DFT results

r2SCAN run on Cu3AuSn in P2_13 finished: formation energy from the elements = 0.12 eV per atom
r2SCAN run on Sr2CuNpS5 in Cmc2_1 finished: formation energy from the elements = -1.76 eV per atom
vdW-DF2 run on CeCo3B2 in P6/mmm finished: formation energy from the elements = -0.37 eV per atom
TPSS run on MnPd7 in Fm-3m (remark: not the ground state; doubtful: it includes the strain energy of another functional's geometry) finished: formation energy from the elements = -0.13 eV per atom
r2SCAN run on TiFe2P2 in P-3m1 finished: formation energy from the elements = -0.64 eV per atom
r²SCAN+rVV10 run on AlxV1−xSb (x = 0.733) in F-43m, randomly substituted solid solution finished: formation energy from the elements = -0.06 eV per atom
PBEsol run on Sr2ZnCdO2Se2 in Cm finished: formation energy from the elements = -1.71 eV per atom
r2SCAN run on NbNiRhIr in Pmmm finished: formation energy from the elements = -0.50 eV per atom